DFT results

Zr$_3$Ti$_3$CN$_2$ (P-31m), m/n superlattice, m = 2, n = 2
functional: HISS
cell volume per atom: 14.4 Å^3/atom